Calculated properties

According to r²SCAN, the (N(O)–P(Si)) defect complex in zircon-type O4SiZr (remark: N_O–P_Si(+6) may not be converged; N_O–P_Si(+5) may not be converged; the host may rearrange around N_O–P_Si(+5)) has a transition level above valence band (+6/+5) of -0.46 eV.
According to HSE06, the Zr(Er) defect in ErO4P (space group I41/amd) (remark: 4f levels left out) has a transition level above valence band (+1/0) of 5.16 eV, a transition level below conduction band (+1/0) of 2.92 eV and a transition level above valence band (0/-1) of 7.86 eV.
According to r²SCAN with HSE06 band edges, the Sb(Mg) defect in 6H-perovskite Ba3MgO9Sb2 (remark: further charges may be stable) has a transition level above valence band (+3/+1) of 2.68 eV and a transition level below conduction band (+3/+1) of 2.14 eV.
At the HSE06 level, O on F's site in SrZnAsF (space group P4/nmm) shows a transition level above valence band (0/-1) of 0.04 eV and a transition level below conduction band (0/-1) of 1.46 eV.
According to r²SCAN with HSE06 band edges, the Si(B) defect in B2InO6Sc (space group R-3) has a transition level above valence band (+1/-1) of 4.62 eV and a transition level below conduction band (+1/-1) of 1.35 eV.
At the HSE06 level, Mg vacancy in MgZn3Se4 (space group P-43m) (remark: further charges may be stable) shows a transition level above valence band (+3/+2) of 0.02 eV, a transition level below conduction band (+3/+2) of 2.62 eV, a transition level above valence band (+2/0) of 0.57 eV, a transition level below conduction band (+2/0) of 2.06 eV, a transition level above valence band (0/-2) of 0.98 eV and a transition level below conduction band (0/-2) of 1.66 eV.
At the PBE0 level, the (N(O)–H(i)) defect complex in rocksalt MgO (remark: N_O–H_i(+4) may not be converged) shows a transition level above valence band (+4/+1) of 0.43 eV.
According to HSE06, the F(i) defect in cadmium tin fluoride (CdSnF6) (space group R-3) has a transition level above valence band (+1/0) of 1.15 eV, a transition level below conduction band (+1/0) of 5.10 eV, a transition level above valence band (0/-1) of 2.35 eV and a transition level below conduction band (0/-1) of 3.90 eV.
According to DD-RSH-CAM, the Bi(i) defect in BiO8P2Y (space group I-4m2) (remark: further charges may be stable) has a transition level above valence band (-1/-2) of 5.89 eV, a transition level below conduction band (-1/-2) of 1.76 eV, a transition level above valence band (-2/-3) of 5.91 eV and a transition level below conduction band (-2/-3) of 1.74 eV.
According to r²SCAN, Ca on Ga's site next to Mg on Ga's site in wurtzite GaN (space group P63mc) (remark: the host may rearrange around Ca_Ga–Mg_Ga(+1)) has a transition level above valence band (+1/0) of -0.77 eV.
At the HSE06 level, the V(Se) defect in Mg3S2Se (space group Immm) (remark: further charges may be stable) shows a transition level above valence band (+2/+1) of 1.86 eV, a transition level below conduction band (+2/+1) of 1.37 eV, a transition level above valence band (+1/0) of 2.24 eV and a transition level below conduction band (+1/0) of 0.98 eV.
According to DD-RSH-CAM, the V(O) defect in Ca2GeO4 (space group Pnma) (site 8d at 0.16 0.54 0.28) (remark: further charges may be stable) has a transition level above valence band (+2/0) of 4.34 eV and a transition level below conduction band (+2/0) of 3.35 eV.
According to HSE06, Si on N's site in Ba3P6O6N8 (space group P-3) (site 6g at 0.02 0.33 0.4) has a transition level above valence band (+3/+2) of 0.82 eV, a transition level below conduction band (+3/+2) of 5.20 eV, a transition level above valence band (+2/+1) of 1.25 eV, a transition level below conduction band (+2/+1) of 4.78 eV, a transition level above valence band (+1/0) of 2.19 eV and a transition level below conduction band (+1/0) of 3.83 eV.
According to r²SCAN+rVV10 with HSE06 band edges, the V(Te) defect in LaSb3Te6 (space group P21/m) (site 2e at 0.13 0.25 0.48) (remark: further charges may be stable) has a transition level above valence band (+2/0) of 0.28 eV and a transition level below conduction band (+2/0) of 0.55 eV.
According to r²SCAN, the Na(i) defect in O-Al-Mg glass (28.6 at.% Al and 14.3 at.% Mg, balance O) (mean over sites) (remark: the same calculation in HSE06 failed its lab check; a learned potential made the glass) has a transition level above valence band (+1/0) of 4.19 eV.
At the DD-RSH-CAM level, the Mg(Al) defect in alarsite (AlAsO4) shows a transition level above valence band (0/-1) of 3.49 eV and a transition level below conduction band (0/-1) of 5.79 eV.
At the r²SCAN with HSE06 band edges level, the Mg(i) defect in β-MgO4S (remark: further charges may be stable) shows a transition level above valence band (+2/0) of 4.45 eV and a transition level below conduction band (+2/0) of 3.39 eV.
At the HSE06 level, the N(O) defect in O-Nb glass (28.6 at.% Nb, balance O) (mean over sites) (remark: this method failed its lab check; a learned potential made the glass) shows a transition level above valence band (+1/0) of 3.01 eV, a transition level below conduction band (+1/0) of 1.30 eV, a transition level above valence band (0/-1) of 1.72 eV, a transition level below conduction band (0/-1) of 2.59 eV, a transition level above valence band (+1/-1) of 2.37 eV and a transition level below conduction band (+1/-1) of 1.95 eV.
At the r²SCAN with HSE06 band edges level, the F(O) defect in smithsonite (CO3Zn) shows a transition level above valence band (+1/0) of 3.94 eV, a transition level below conduction band (+1/0) of 1.89 eV, a transition level above valence band (0/-1) of 4.25 eV and a transition level below conduction band (0/-1) of 1.57 eV.
At the HSE06 level, the Ag(i) defect in thulium silver selenide (TmAgSe2) (space group P212121) (remark: 4f levels left out) shows a transition level above valence band (+1/0) of 2.01 eV and a transition level below conduction band (+1/0) of 0.04 eV.
According to r²SCAN with HSE06 band edges, the F(O) defect in palmierite-type O8P2Sr3 (site 6c at 0 0 0.33) (remark: further charges may be stable) has a transition level above valence band (+1/-1) of 4.94 eV and a transition level below conduction band (+1/-1) of 2.50 eV.
According to HSE06, the Pm(Mg) defect in triclinic B2Mg2O5 (site 2i at 0.23 0.21 0.35) (remark: further charges may be stable; 4f levels left out) has a transition level above valence band (+1/-1) of 5.45 eV, a transition level below conduction band (+1/-1) of 1.72 eV, a transition level above valence band (-1/-3) of 6.43 eV and a transition level below conduction band (-1/-3) of 0.75 eV.
According to r²SCAN with HSE06 band edges, the Mg(i) defect in spinel MgS4Sc2 (remark: further charges may be stable) has a transition level above valence band (+2/+1) of 2.53 eV and a transition level below conduction band (+2/+1) of 0.10 eV.
At the DD-RSH-CAM level, the N(Te) defect in Cd2HgSeTe2 (space group Cmc21) shows a transition level above valence band (0/-1) of 0.03 eV and a transition level below conduction band (0/-1) of 1.32 eV.